Calculated properties

* filled skutterudite PrFe₄P₁₂: r2SCAN+D4 (remark: 4f moments left out) total spin moment 0.00 μB per formula unit
* Na2CoO2 (R-3m): DFT (PBEsol) (remark: another spin order may be lower) total spin moment 3.44 μB per formula unit
* Fe12Co3Ni (Pm-3m): hybrid DFT (HSE06) (remark: another spin order may be lower) total spin moment 40.11 μB per formula unit
* CuBeP (P4/nmm): DFT (r2SCAN) total spin moment 0.00 μB per formula unit
* ZrBe₁₃ (Fm-3c): r2SCAN+rVV10 total spin moment 0.00 μB per formula unit
* Li3UO4 (I4/mmm): DFT (r2SCAN) (remark: other calculations of this phase find no net moment) total spin moment 1.00 μB per formula unit
* Pd₃Te₂ (Cmcm): revTPSS total spin moment 0.00 μB per formula unit
* Ce6PSe3S2 (C2/m): DFT (r2SCAN) total spin moment 0.00 μB per formula unit
* Cr8Mn4Ge3Si (R-3m): DFT (PBE) (remark: another spin order may be lower) total spin moment 3.81 μB per formula unit
* NaLa₂Cu₃O₆ (P4/mmm): hybrid DFT (HSE06) total spin moment 0.00 μB per formula unit
* Ba2CoMoO6 (Fm-3m): DFT (LDA) (remark: other calculations of this phase find no net moment) total spin moment 3.00 μB per formula unit
* Sr₂CuO₂Br₂ (I4/mmm): r2SCAN+rVV10 total spin moment 0.00 μB per formula unit
* CaMn2Bi2 (P-3m1): DFT (LDA) (remark: not the ground state) total spin moment 7.73 μB per formula unit
* LiCaH₃ (Pm-3m): DFT (r2SCAN) total spin moment 0.00 μB per formula unit
* W₂CoP₃ (R-3m): DFT (r2SCAN) total spin moment 0.00 μB per formula unit
* BaCaTi₂O₆ (Pmc2₁): r2SCAN+rVV10 total spin moment 0.00 μB per formula unit
* LaZnAlP₂O (P6₃mc): hybrid DFT (HSE06) total spin moment 0.00 μB per formula unit
* NaTi₈O₁₃ (R-3): DFT (r2SCAN) total spin moment 0.98 μB per formula unit
* NiCrF₆ (R-3): DFT (PBEsol) (remark: not the ground state) total spin moment 4.0 μB per formula unit
* KCuO (I4/mmm): DFT (r2SCAN) total spin moment 0.00 μB per formula unit
* Ba₄Ti₂O₇(O₂) (Pmma): r2SCAN+rVV10 total spin moment 0.00 μB per formula unit
* Cu₂CdSiTeSe₃ (Cm): hybrid DFT (HSE06) total spin moment 0.00 μB per formula unit
* KCuF₄ (Pbcm): r2SCAN+rVV10 total spin moment 0.00 μB per formula unit
* SrPt₂Si (Cmcm): DFT (PBE) total spin moment 0.00 μB per formula unit